DFT results

Task: estimate the PET-OMat-S+D3(BJ) (machine-learned potential) result for LiHgBr3 (C2/m).
Answer: conventional cell volume 575.3 Å³ and number of formula units Z 4

Task: estimate the DFT (PBEsol) result for the Nb-Co-Ti compound NbCo4Ti5 (P4/mmm).
Answer: cell volume 135.5 Å³, number of atoms in the cell 10 and volume per atom 13.55 Å³

Q: What does r2SCAN+rVV10 give for the palladium indium oxide PdIn2O4 (P2_1/c)?
A: The unit cell volume (14 atoms) is 172.3 Å³ and the volume per atom is 12.31 Å³.

Task: estimate the r2SCAN meta-GGA result for the potassium lithium phosphide KLi2P (Pmmn).
Answer: volume of the unit cell 173.4 Å³ and number of formula units Z 2